Simulation summary

At the MACE-MPA-0 (machine-learned potential) level, rock-salt rubidium chloride (Fm-3m, no. 225) shows a cell volume V (8 atoms) of 296.1 Å³. According to r²SCAN+rVV10, Li2GeI4 (R-3m, no. 166) has a cell volume V (hexagonal axes, Z = 3) of 701.2 Å³. At the r2SCAN level, Zr5Pt3 (P63/mcm) shows a volume of the unit cell (16 atoms) of 318.2 Å³. According to WC, ZrHfSr2O6 (Fm-3m, no. 225) has a conventional cell volume (40 atoms) of 558.4 Å³. According to r2SCAN, HfRuIrZn (Pmmm) has a cell volume (Z = 1) of 60.68 Å³ and a volume per atom of 15.17 Å³. At the r2SCAN level, MgLi2F4 (Imma, no. 74) shows a unit cell volume (Z = 4) of 279.7 Å³ and a volume per atom of 9.990 Å³. According to r²SCAN+rVV10, W2Te2SeS (P2_1/c, no. 14) has a unit cell volume of 542.6 Å³ and a number of formula units Z of 4. According to r²SCAN+rVV10, Bi3O4 (P-1, no. 2) has a unit-cell volume of 1213 Å³ and a number of formula units Z of 10. At the r2SCAN level, Ni2PtMn (Pmmm) (remark: doubtful) shows a conventional cell volume of 50.64 Å³ and a number of atoms in the cell of 4. According to PET-OMAD-S (machine-learned potential), ZnCa4Ba (P4/mmm, no. 123) has a unit cell volume (6 atoms) of 221.9 Å³. At the r2SCAN level, Ir2Sr3O7 (Ccce, no. 68) shows a volume of the conventional unit cell (Z = 4) of 634.6 Å³. At the LDA level, PtNbGe (P6_3mc, no. 186) shows a cell volume (6 atoms) of 93.77 Å³ and a volume per atom of 15.63 Å³. According to PET-OMat-S (machine-learned potential), Co3Ir (P-6m2, no. 187) has a volume of the unit cell of 48.31 Å³ and a number of formula units Z of 1. At the LDA level, FeGeN2 (P6_3/mmc, no. 194) shows a volume of the unit cell (Z = 2) of 79.04 Å³. According to MACE-MPA-0 (machine-learned potential), Ba2Ir3O8 (C2/m) has a unit cell volume of 406.4 Å³ and a number of atoms in the cell of 26. According to r2SCAN, ReCoOsIr7 (P4/nmm) has a volume of the unit cell of 279.4 Å³, a number of atoms in the cell of 20 and a volume per atom of 13.97 Å³. At the r2SCAN level, Ru3Si (P2_1/m, no. 11) shows a unit-cell volume of 1043 Å³, a number of atoms in the cell of 80 and a volume per atom of 13.04 Å³. At the HSE06 level, AlCsSe2 (C2/c, no. 15) shows a unit cell volume of 569.3 Å³, a number of formula units Z of 4 and a volume per atom of 35.58 Å³. According to B3LYP, weberite-type TaLa3O7 has a unit-cell volume of 681.1 Å³ and a number of atoms in the cell of 44. At the PBEsol level, BaSrY4O8 (F-43m) shows a cell volume (56 atoms) of 941.4 Å³. According to PET-OMat-S (machine-learned potential), Co3Al2NiPt4 (Amm2, no. 38) has a unit cell volume (20 atoms) of 267.0 Å³. According to PBEsol, Nb2O5 (Cmmm) has a unit cell volume (Z = 2) of 192.0 Å³ and a volume per atom of 13.71 Å³. According to r2SCAN, Al4CuZnO8 (F-43m, no. 216) has a unit cell volume (56 atoms) of 527.1 Å³ and a volume per atom of 9.413 Å³. At the MS0 level, GaCuZnIr (F-43m, no. 216) shows a volume of the unit cell of 210.4 Å³ and a number of atoms in the cell of 16.